Simulation summary

We ran r2SCAN+rVV10 on C14H13NO4 (space group Pc, monoclinic) and found that its n-type DOS effective mass is 12 m0, its effective density of states at the conduction band edge at 300 K is 9.9e+20 cm⁻³, its energy of the next conduction band above the lowest one is 0.00 eV, its hole mass is 4.9 m0, its mh* (DOS) is 4.5 m0 and its hole effective density of states (Nv) at 300 K is 2.4e+20 cm⁻³. When ordered KZnAs0.5Sb0.5 (space group P-6m2, hexagonal) is calculated with HSE, the calculated energy band gap is 0.37 eV. When LaEuRu4Si4 (space group P4/mmm) is calculated with r²SCAN, the (ρλ)_max (worst transport axis) is 20.2 ×10⁻¹⁶ Ω m² and the spin polarization P of the electric current is -10 %. When GeO2 on GaN is calculated with dielectric-dependent PBE0 (remark: a learned potential made the glass), the calculated insulator band gap is 6.64 eV. We ran r²SCAN on intermetallic BaMg2Au4Zn (space group R-3m, rhombohedral) and found that its calculated energy gap including spin-orbit interaction is 0.00 eV. We ran r2SCAN with HSE06 band edges on a lithium interstitial in tungsten oxide WO3 (space group P-421m, tetragonal) (remark: The perfect crystal gains by a distortion that a defect or a carrier set off in another calculation, so it is probably unstable at 0 K, and these numbers are for the undistorted form) and found that its donor level (+1/0) below Ec is 0.01 eV. When NaCrGe2O6 (space group C2/c, monoclinic) is calculated with r2SCAN+U, the B/G is 1.79, the compressional wave velocity is 6.16 km/s, the transverse acoustic velocity is 3.49 km/s, the average sound velocity is 3.88 km/s, the T_Debye is 512 K and the amorphous limit of the lattice thermal conductivity is 1.4 W/m·K. When unstrained CdSiAs2 (I-42d) is measured, the band gap is 1.6 eV. When chalcopyrite CdSiAs2 (-1% [001] uniaxial strain) is calculated with HSE, the calculated lowest direct band-gap energy E_dir is 1.475 eV, the reciprocal of the direction-averaged inverse hole effective mass is 0.179 m0, the E(ε) − E(0) is 0.445 meV/atom and the uniaxial stress σ (positive in tension) is -0.517 GPa. When the lanthanum yttrium oxide La3YO6 (space group R-3, rhombohedral) is calculated with r²SCAN, the orientation-averaged linear expansion coefficient α(300 K) is 7.4 10⁻⁶/K, the linear thermal expansivity α averaged over the range 300–1000 K is 8.3 10⁻⁶/K, the fully quasi-harmonic thermal expansion coefficient at 300 K is 7.6 10⁻⁶/K, the Grüneisen parameter γ at 300 K is 1.34, the thermal pressure coefficient at 300 K is 2.7 MPa/K and the volumetric expansion from zero-point vibrations relative to the static lattice is 0.53 % of volume. We ran r²SCAN on LiLaGeO4 (space group Pbcn) and found that its avg. Bader charge (Li) is 0.90 e, its avg. Bader charge (La) is 2.21 e, its avg. Bader charge (Ge) is 2.43 e and its avg. Bader charge (O) is -1.38 e. When the hafnium tantalum silicide Hf5TaSi4 (space group P4/m, tetragonal) is calculated with r²SCAN, the plasma energy is 3.70 eV, the r.m.s. Fermi speed is 4.22 ×10⁵ m/s, the resistivity–mean free path product (ρλ) is 15.7 ×10⁻¹⁶ Ω m², the minimum plasma energy ħω_p is 3.67 eV, the Drude plasma energy (maximum over directions) is 3.77 eV and the resistivity–mean free path product along the best axis is 15.2 ×10⁻¹⁶ Ω m². When C10H12O3 (space group P21, monoclinic) is calculated with r2SCAN+rVV10, the C46 is 0.8 GPa. We ran r²SCAN on CsSbS2 (space group P21/c) and found that its enthalpy of formation is -0.88 eV per atom. When ordered Zr0.5Ti0.5TaNb2Ge2 (space group I4mm, tetragonal) is calculated with GGA-PBEsol, the enthalpy of formation is -0.49 eV per atom. When C8H16Cl6O5Re2 (space group P-1, triclinic) is calculated with r2SCAN+rVV10, the E_hull is 144 meV/atom, the E_coh is 4.27 eV per atom, the ρ_calc is 2.92 g/cm³ and the ΔEf with SOC is -0.556 eV per atom. When NbRuGe (space group P-6m2) is calculated with revTPSS, the D(E) averaged from about 0.2 eV below to about 0.2 eV above EF is 0.496 states/eV per atom and the mean Fermi speed is 5.719 10⁵ m/s.